Formula	Symmetry	Method	Cell volume (hexagonal axes, Z = 3) [Å³]
TiVC2	R-3m	PBEsol	111.9